Sc2BiO in P4/nmm
functional: Eliashberg theory (on r2SCAN's linear response, with PBEsol's spin-orbit correction)
Sommerfeld coefficient γ in r2SCAN, with any correction for spin-orbit coupling: 5.84 mJ/(mol K²)
superconducting temperature by anisotropic Eliashberg theory in r2SCAN, with any correction for spin-orbit coupling: 0.4 K
electron-phonon coupling λ: 0.41
superconducting temperature by isotropic Eliashberg theory in r2SCAN, with any correction for spin-orbit coupling: 0.4 K
London penetration depth without defects in r2SCAN, with any correction for spin-orbit coupling: 75 nm
coherence length without defects in r2SCAN, with any correction for spin-orbit coupling: 1013 nm

cotunnite-type europium dichloride (0 1 1) surface, Cl termination above Cl and Eu
functional: r2SCAN+rVV10
surface energy: 0.45 J/m2

Rb2Co(H2P2O7)2·2H2O in P-1
functional: r2SCAN+U
isochoric specific heat at 298 K: 0.692 J/(g K)

BiInS2 in P21/m
functional: r2SCAN+rVV10
bulk modulus: 48 GPa

yttrium iridium germanide YIr6Ge4 in P-6m2
functional: DFT (r2SCAN)
states at the Fermi level: 0.32 per eV per atom

cesium sodium actinium oxide CsNaAc2O4 in Cmcm
functional: DFT (r2SCAN)
electrons per atom (filled shells, O 2p): 4.9
band centre from the valence band top (filled shells, O 2p): -1.03 eV

wurtzite AlN in P63mc, B on Al's site next to Be on Al's site
functional: PBE0
remark: the host may rearrange around B_Al–Be_Al(+1)
transition level above valence band (+1/0): 0.65 eV

Cu-Ag compound Cu7Ag in C2/m
functional: DFT (r2SCAN)
volume: 12.2 Å³/atom

radium uranium nitride Ra3U2N6 in I4/mmm
functional: hybrid DFT (HSE06)
theoretical least direct gap: 0.55 eV
theoretical band gap with spin-orbit coupling: 0.21 eV
theoretical least direct gap with spin-orbit coupling: 0.24 eV

arsenic dioxide (1 0 1) surface in Pnma, As termination above 2 O
functional: r2SCAN+rVV10
filled surface states above valence top: 0.91 eV
empty surface states below conduction bottom: 0.73 eV
tensile surface stress averaged over directions: -0.8 N/m

TiIn3 in I4/mmm
functional: r2SCAN+SOC
density of states within about 0.2 eV of the Fermi level: 0.485 states/eV per atom

Ag3NbSe2S2 in Cmm2
functional: DFT (r2SCAN)
remark: signs depend on the cell's orientation
second-harmonic coefficient (d33): -6.07 pm/V
second-harmonic coefficient (d31): 4.58 pm/V
second-harmonic coefficient (d32): -3.16 pm/V

amorphous Al0.45Si0.3Y0.25O1.37N0.19
functional: DFT (r2SCAN)
remark: a learned potential made the glass
static dielectric constant: 9.90

Ca-Ag-In compound CaAg2In in Fm-3m
functional: DFT (r2SCAN)
density of states within about 0.2 eV of the Fermi level: 0.415 states/eV per atom
mean Fermi velocity: 8.418 10⁵ m/s
shear modulus (Hill average): 19.04 GPa
Young's modulus (Hill average): 51.75 GPa
elastic constant C11: 76.32 GPa
elastic constant C12: 53.73 GPa

BaHfN2 in P4/nmm
functional: DFT (r2SCAN)
lowest optical phonon at the zone centre (negative if imaginary): 70.89 cm⁻¹
mean electronic relative permittivity: 6.489
long-wavelength refractive index (mean over directions): 2.547

Aurivillius-phase Bi2W2O9 in Pbcn
functional: DFT (r2SCAN)
remark: without LO-TO splitting
highest zone-center phonon frequency: 1025 cm-1

indium antimonate in I4_1md
functional: DFT (r2SCAN)
gap slope with pressure: 43.8 meV/GPa
theoretical gap slope with log volume: -8.06 eV
theoretical least direct gap slope with log volume: -8.06 eV
hydrostatic bulk modulus: 184 GPa

rhombohedral CuAlO2 (01-12)/tetragonal AgGaS2 (101) stack, fit 2
functional: r2SCAN+rVV10 with HSE06 band edges
valence offset (film less substrate): 0.192 eV
conduction offset (film less substrate): 1.42 eV

Mo5B2P in I4/mcm
functional: DFT (r2SCAN)
superconducting gap: 2.3 meV
gap spread: 30 %
London penetration depth: 56 nm
coherence length: 20 nm
Sommerfeld coefficient with phonon enhancement: 23 mJ/(K² mol of formula units)
states of both spins at Fermi level: 0.60 per eV per atom

MnFeCo2Ni in Fmm2, -2.4% biaxial strain in the (001) plane
functional: vdW-DF2
density of states within about 0.2 eV of the Fermi level: 1.517 states/eV per atom
spin polarisation near the Fermi level: -21.49 %
largest spin moment on one atom: 2.028 μB

LiZnInF6 in P42nm
functional: DFT (r2SCAN)
electron density of states mass: 0.55 m_e
effective density of conduction states at 300 K: 1e+19 per cm³
distance to the next conduction band: 1.42 eV
hole mass: 3.6 m_e
hole density of states mass: 22 m_e
effective density of valence states at 300 K: 2.6e+21 per cm³

stannite-type CuZn2InS4, Cu-on-Zn antisite, defect formation energy minimized over growth conditions
functional: r2SCAN with HSE06 band edges
formation energy with Fermi level at valence band top (charge 0): 0.21 eV
formation energy with Fermi level at valence band top (charge -1): 1.11 eV

AcAg2BS4 in I222
functional: DFT (r2SCAN)
hole mass (along b): 0.39 m_e
hole mass (along a): 0.44 m_e
hole mass (along c): 0.73 m_e

Pt-Cu-Zn compound PtCu2Zn4 in I4/mmm
functional: DFT (r2SCAN)
interband ε2 (0.5 eV): 56
interband ε2 (0.75 eV): 66
interband ε2 (1 eV): 38
interband ε2 (1.25 eV): 26
interband ε2 (1.5 eV): 30
interband ε2 (2 eV): 18

strontium calcium gold phosphide SrCaAu2P2 in P-3m1
functional: hybrid DFT (HSE06)
theoretical band gap: 0.00 eV

ZnSO4·7H2O in P2_12_12_1
functional: DFT (PBEsol)
isotropic shear modulus: 13.2 GPa
isotropic Young's modulus: 34.4 GPa
isotropic Poisson's ratio: 0.304
elastic constant C11: 44.5 GPa
elastic constant C12: 22.6 GPa
elastic constant C13: 22.1 GPa

Th6Mn23-type Zr6Fe23 (1 1 0) surface, half a plane of Fe termination above 2 Zr and, on the other side, half a plane of Fe termination above Zr2Fe11
functional: DFT (r2SCAN)
mean surface energy: 2.40 J/m²
mean tensile surface stress averaged over directions: 1.7 N/m

NbAsPCl13 in Cmc2_1
functional: r2SCAN with spin–orbit coupling
valence spin splitting: 2 meV
conduction spin splitting: 0.00 meV

indium silver antimonide InAg2Sb in Pmmm
functional: DFT (PBEsol)
remark: doubtful
mean Fermi velocity: 8.361 10⁵ m/s

tin telluride Sn2Te3 in R-3m, +3% biaxial (0001) strain at constant perpendicular cell length
functional: rVV10
density of states within about 0.2 eV of the Fermi level: 0.569 states/eV per atom
energy relative to the unstrained cell: 12.40 meV/atom
mean in-plane stress, positive in tension: 1.749 GPa

Na4Mn3ZrSe8 in R-3m
functional: DFT (r2SCAN)
volume: 22.2 Å³/atom

sodium zinc sulfide Na2ZnS2 in Ibam
functional: DFT (r2SCAN)
highest polar longitudinal frequency: 333 cm-1